Simulation summary

r2SCAN gives Hf₂Ni₃Zn (P4mm, No. 99) an elastic constant C11 of 206 GPa, an elastic constant C12 of 146 GPa, an elastic constant C13 of 116 GPa, an elastic constant C33 of 260 GPa, an elastic constant C44 of 50.5 GPa and an elastic constant C66 of 116 GPa.
r2SCAN gives Zr₃InCN (P3̄m1, No. 164) an elastic constant C11 of 293 GPa, an elastic constant C12 of 75.2 GPa, an elastic constant C13 of 99.5 GPa, an elastic constant C33 of 259 GPa, an elastic constant C44 of 91.7 GPa and an elastic constant C14 of 6.9 GPa.
r2SCAN+rVV10 predicts that C4H10CaN8O6 (P-1) has an elastic constant C44 of 28.6 GPa, an elastic constant C55 of 10.0 GPa, an elastic constant C66 of 18.6 GPa, an elastic constant C14 of -3.9 GPa, an elastic constant C15 of 0.8 GPa and an elastic constant C16 of -5.3 GPa.
r2SCAN gives Al8SbAs7 (F-43m) an elastic constant C11 of 112 GPa, an elastic constant C12 of 52.9 GPa and an elastic constant C44 of 55.3 GPa.